formula	space group	functional	E_f [eV per atom]	experimental value
orthorhombic LaSnH	Cmcm, no. 63	r²SCAN	-0.83	-
RbLiCdO2	C2/m	r²SCAN	-1.47	-
hexagonal Li₃As	P6₃/mmc, no. 194	PBE	-0.72	formation enthalpy -340 kJ/mol
trigonal La₈CoO	P3̄m1, no. 164	r²SCAN	-0.56	-